Calculated properties

r2SCAN predicts that Al$_3$Ge$_2$IrSc$_3$ (P$\bar{6}$2m, #189) has a magnitude of e²qQ/h at the Al site of 9.95 MHz, an Al NQR frequency ν$_{NQR}$ (highest line) of 2.82 MHz, an electric field gradient V$_{zz}$ at Ge of -5.34 ×10²¹ V/m², a quadrupole asymmetry parameter for germanium of 0.00, a magnitude of e²qQ/h at the Ge site of 25.3 MHz and a Ge NQR frequency ν$_{NQR}$ (highest line) of 4.22 MHz.
r2SCAN gives ordered Mn$_5$Ge$_{1.5}$Si$_{1.5}$ (P$\bar{6}$2m, #189) a magnetic moment of 1.82 μ_B/atom.
r2SCAN predicts that MgTa$_2$O$_6$ (magnesium tantalate) (Pmn2$_1$, #31) (remark: signs depend on the cell's orientation) has a lattice contribution to the linear electro-optic coefficient r$_{33}$ of -14.2 pm/V, a lattice contribution to the linear electro-optic coefficient r$_{42}$ of -8.07 pm/V, a lattice contribution to the linear electro-optic coefficient r$_{23}$ of -3.70 pm/V, a lattice contribution to the linear electro-optic coefficient r$_{51}$ of 0.82 pm/V and a lattice contribution to the linear electro-optic coefficient r$_{13}$ of -0.08 pm/V.
rVV10 gives Co$_3$FeMnNi$_2$Pt (P2/m, #10) a magnetic moment of 1.40 μ_B/atom.
HSE06 predicts that Ga3AlPAs3 (R3m) (+1.2% biaxial strain in the (11-20) plane) has a cell volume per atom of 22.7 A^3/atom.
r2SCAN gives AgMn$_2$Se$_4$ (Fd$\bar{3}$m, #227) a saturation magnetization of 0.52 T and a spin polarisation at the Fermi level of 100 %.
r2SCAN predicts that Hf$_2$N$_4$Ti (Fd$\bar{3}$m, #227) has a density ρ of 8.76 g cm⁻³, an energy relative to competing phases of 107 meV atom⁻¹ and a cohesive energy (E$_{coh}$) of 6.93 eV/atom.
r2SCAN predicts that Ti3Zn3O (Fd-3m) has a CIELAB lightness L* of 75, a CIE a* of 1, a CIE 1976 b* coordinate of 4 and a chroma (C*$_{ab}$) of 4.
r2SCAN predicts that As$_4$In$_6$PSb (P3m1, #156) has a minimum optical phonon frequency ω$_{min}$ at the Γ point (imaginary modes negative) of 26.35 cm-1, an average lattice thermal conductivity at 300 K of 13.45 W/(m K), a lattice thermal conductivity perpendicular to the c axis at 300 K of 15.07 W/(m K) and a direction-averaged lattice contribution to the thermal conductivity at 300 K with every element isotopically pure of 13.48 W/(m K).
r2SCAN gives Al$_2$Fe$_5$Si (I4/mmm, #139) a density ρ of 6.32 g cm⁻³.
r²SCAN+rVV10 gives Sr6SeS5 (C2/m) (at 300 K) a phonon frequency at which cumulative κ$_{lat}$ reaches 50% of the total of 53 cm-1 and a phonon frequency at which cumulative κ$_{lat}$ reaches 90% of the total of 118 cm-1.
r2SCAN gives Ag$_5$Ba$_6$In (Immm, #71) an interband contribution to ε$_2$ at 3 eV of 8.4 and an interband contribution to ε$_2$ at 5 eV of 4.2.
HSE06 gives CsNbS$_4$ (C2/c, #15) a computed direct gap E$_g$^dir of 1.71 eV and a computed electronic band gap E$_g$ with SOC included of 1.68 eV.
r2SCAN predicts that Mn$_3$Ni$_5$ (Cmmm, #65) has a max. phonon frequency of 301 cm-1, a phonon band centre of 207 cm-1, a T$_D$ derived from the average phonon frequency of 397 K, a width of the widest forbidden frequency range between phonon bands of 0 cm-1, a ZPE of 38.5 meV atom⁻¹ and a constant-volume specific heat (Cv, 298 K) of 0.399 J g⁻¹ K⁻¹.
r²SCAN+U predicts that Mg$_{14}$MnNiO$_{16}$ (Pmmm, #47) (at T = 600 K) has a median MFP of heat-carrying phonons of 84 nm, a median v$_g$ (heat carriers) of 5.9 km s⁻¹ and a median relaxation time of heat-carrying phonons of 15 ps.
r²SCAN and r²SCAN+rVV10 predicts that Sc$_2$Se$_2$Te (Immm, #71) has an electronic part of the relative permittivity (ε$_{el}$) of 9.80, a vibrational part of the static dielectric constant of 10.9, a RI of 3.13, a linear birefringence of 0.348, a below-gap reflectance of 0.266 and an α$_e$ of 23.6 Å³ per formula unit.